DFT results

hybrid DFT (HSE06) predicts that the (101) surface plane of monoclinic Ca3Al2N4 in C2/c (Al termination above N, from the bulk band edges) has a conduction band minimum below the vacuum level of -0.2 eV.
hybrid DFT (HSE06) predicts that the (11-1) surface plane of monoclinic PdSO4 in C2/c (O termination above SO, from the bulk band edges) has a conduction band minimum below the vacuum level of 5.3 eV.
hybrid DFT (HSE06) predicts that the (100) surface plane of cubic Sr6SnO8 in Fm-3m (Sr2SnO4 termination above O, from the bulk band edges) has a conduction band minimum below the vacuum level of 1.3 eV.
hybrid DFT (HSE06) gives the (111) surface plane of fluorite-type CoF2 (F termination above Co, from the bulk band edges) a conduction band minimum below the vacuum level of 2.5 eV.
hybrid DFT (HSE06) gives the (101) surface plane of tetragonal Nb2Ir2InSb in I-42d (NbSb termination above Ir, from the bulk band edges) a conduction band minimum below the vacuum level of 3.5 eV.
DFT-PBEsol gives the (100) surface plane of orthorhombic NaBF4 (10.2 Å thin film) a conduction band minimum below the vacuum level of 1.6 eV.
hybrid DFT (HSE06) predicts that the (100) surface plane of orthorhombic SrH2 (H termination above H and Sr, from the bulk band edges) has a conduction band minimum below the vacuum level of 1.7 eV.
hybrid DFT (HSE06) gives the (101) surface plane of orthorhombic MgB4 in Pnma (B termination above Mg, from the bulk band edges) a conduction band minimum below the vacuum level of 1.9 eV.
r²SCAN+U predicts that the (10-10) surface of Sr3MnSn2O9 in P-3m1 (ending in half a plane of O over SrSnO, 2 O and SrSnO, from the bulk band edges) has a conduction band minimum below the vacuum level of 5.4 eV.
DFT (r2SCAN) gives the (001) surface plane of triclinic SrBi6O4(PO4)4 in P-1 (Bi termination above O, from the bulk band edges) a conduction band minimum below the vacuum level of 1.9 eV.
DFT (r2SCAN) gives the (11-1) surface plane of monoclinic LuCu2O4 in C2/c (O termination above LuO, from the bulk band edges) a conduction band minimum below the vacuum level of 4.8 eV.
DFT (r2SCAN) gives the (101) surface plane of triclinic K2H7P3O9 in P-1 (HO (out of HO3) termination above a half-occupied layer of H, PO, H, 2 O, a half-occupied layer of H, 2 O (out of HO3) and K, from the bulk band edges) a conduction band minimum below the vacuum level of 0.4 eV.